Simulation summary

* Ba2UPbO6 (space group Fm-3m): DFT-PBEsol unit cell volume (Z = 4) 707.0 Å³, volume per atom 17.67 Å³
* AlB3Sb4 (space group Pmm2): r²SCAN+rVV10 unit cell volume 204.1 Å³, number of atoms in the cell 8
* HfZr2VN4 (space group C2): DFT-r2SCAN (remark: doubtful) unit cell volume 365.4 Å³, number of formula units Z 4, volume per atom 11.42 Å³
* CdZn2S3 (space group Fdd2): r²SCANh unit cell volume (96 atoms) 2047 Å³
* PbMg4S5 (space group I4/mmm): PET-MAD-S 1.6 (machine-learned potential) unit cell volume (Z = 2) 397.7 Å³, volume per atom 19.89 Å³
* Bi2In2Pd3 (space group C2/m): SevenNet-0 (machine-learned potential) unit cell volume 316.3 Å³, number of atoms in the cell 14
* Mg2BN2F (space group R-3m): r²SCAN+rVV10 unit cell volume (hexagonal axes) 233.3 Å³, number of atoms in the cell 18
* NiCuNaF6 (space group P-31c): r²SCAN+U unit cell volume (Z = 2) 199.8 Å³
* AlSmGe (space group I4_1md): DFT-PBE unit cell volume (12 atoms) 275.9 Å³, volume per atom 22.99 Å³
* Ga3In3P2As4 (space group Pm): DFT-PBEsol unit cell volume 293.5 Å³, number of formula units Z 1, volume per atom 24.45 Å³
* La2CoSi (space group R3m): DFT-r2SCAN unit cell volume (hexagonal axes) 337.8 Å³, number of atoms in the cell 12, volume per atom 28.15 Å³
* VNb2N3 (space group P6_3/mmc): DFT-r2SCAN unit cell volume 122.9 Å³, number of atoms in the cell 12
* LaTl2CsF6 (space group R3): DFT-r2SCAN unit cell volume (hexagonal axes) 699.0 Å³, number of atoms in the cell 30, volume per atom 23.30 Å³
* Ga4In4Mg (space group I4/mmm): DFT-r2SCAN unit cell volume 393.3 Å³, number of formula units Z 2, volume per atom 21.85 Å³
* RhTa5 (space group Cmmm): PET-OMat-S (machine-learned potential) unit cell volume 209.6 Å³, number of atoms in the cell 12
* ReKRb4O6 (space group C2/m): DFT-r2SCAN unit cell volume (Z = 2) 442.3 Å³